When pyrochlore Sc2Si2O7 in Fd-3m is calculated with r²SCAN, the self-trapping energy E_ST of a hole is 0.55 eV and the self-trapped hole level depth is 1.61 eV.